Within r2SCAN+U, ScGaCr2O6 (#146) (temperature: 600 K) is found to have a frequency below which heat is carried (50%) of 87 cm-1 and a frequency below which heat is carried (90%) of 256 cm-1.
Within r2SCAN shifted to the HSE06 gap with spin–orbit coupling, BeTe (#166) is found to have a theoretical onset above band gap of 1.38 eV, an onset of direct absorption at 10 per μm of 4.35 eV, a direct absorption at 589 nm of 0.00 per μm and an efficiency of an ideal solar cell 0.5 μm thick by direct absorption of 0.6 %.
Within r2SCAN, Ga2SeS2 (#9) (temperature: 600 K) is found to have a cubic forces at classical thermal displacements percent of harmonic of 25, a four phonon percent of heat carrying phonons scattering of 20 and a tunnelling percent of conductivity of 5.
Within HSE06, electrons as charge carriers in BaSmCuS3 (#63) is found to have a Seebeck coefficient at 900 K (doping 1e+18 per cm³) of -568 μV/K, a Seebeck coefficient at 900 K (doping 1e+19 per cm³) of -370 μV/K and a Seebeck coefficient at 900 K (doping 1e+20 per cm³) of -184 μV/K.